orthorhombic SrMgGa2 [Pnma, orthorhombic] was studied in r2SCAN, where its unit cell volume equals 399.4 Å³ and its number of formula units Z equals 4.

BaIr2P2 [I4/mmm] was studied in LDA, where its unit cell volume (Z = 2) equals 190.7 Å³ and its volume per atom equals 19.07 Å³.

Ba2Pt2RhAuB4 [C222] was studied in LDA, where its unit cell volume (20 atoms) equals 340.8 Å³.

Within HSE06, tetragonal NbNi2Si2 [I4/mmm, tetragonal] is found to have a unit cell volume (10 atoms) of 126.3 Å³.

Within AM05, ScSb [P63/mmc] is found to have a unit cell volume of 123.3 Å³ and a number of formula units Z of 2.

trigonal Rb4TiPtBr12 [P-3m1, trigonal] was studied in PET-MAD-S 1.6+D3(BJ) (machine-learned potential), where its unit cell volume (18 atoms) equals 563.3 Å³.

Within r2SCAN, orthorhombic ScFeCo2Sb2 [Pmn2_1, orthorhombic] is found to have a unit cell volume (12 atoms) of 207.1 Å³.

Within PBE, cubic AlAs is found to have a unit cell volume (Z = 4) of 188.0 Å³.

hexagonal ThZn2 [P6/mmm, hexagonal] was studied in PBE, where its unit cell volume (3 atoms) equals 64.86 Å³.

cubic ZrNbF6 [Fm-3m, cubic] was studied in r2SCAN, where its unit cell volume equals 574.4 Å³ and its number of atoms in the cell equals 32.

Within PBE0, Th3P4-type La3S4 is found to have a unit cell volume of 662.2 Å³ and a number of formula units Z of 4.

Within PBE, SnGe9Si6 [P3m1] is found to have a unit cell volume (16 atoms) of 370.9 Å³.

trigonal TiSi3O8 [P3m1, trigonal] was studied in rigid-ion Morse (force field), where its unit cell volume equals 221.8 Å³, its number of formula units Z equals 1 and its volume per atom equals 18.48 Å³.

Within r2SCAN, Ca2SnGe [Amm2] is found to have a unit cell volume (8 atoms) of 220.1 Å³ and a volume per atom of 27.51 Å³.

Within PET-MAD-S 1.6 (machine-learned potential), trigonal AuNiPdSn [P3m1, trigonal] is found to have a unit cell volume (Z = 1) of 72.77 Å³.

monoclinic Co2ZnB [P2_1/m, monoclinic] was studied in r2SCAN, where its unit cell volume (8 atoms) equals 78.37 Å³.